compound & symmetry & method & remark & result \\
\hline
ZnTi$_2$N & P$\bar{3}$m1 & revTPSS & - & unit cell volume (Z = 2) 102.8 Å³ \\
AlRhPu & P$\bar{6}$2m & HSE06 & not the ground state; doubtful: it relaxed to a cell whose proportions differ from the given one's by over 8% & unit cell volume (Z = 3) 177.1 Å³ \\
BiHoRb$_2$Se$_4$ & P2/m & r2SCAN+rVV10 & - & unit cell volume 245.4 Å³; number of atoms in the cell 8 \\
CuPd$_3$Fe$_2$ & P4/mmm & PBEsol & - & unit cell volume (Z = 1) 78.90 Å³; volume per atom 13.15 Å³ \\